Mg2Hg2SeTe3 (P3m1); r2SCAN-L; cell volume per atom: 33.3 Å³/atom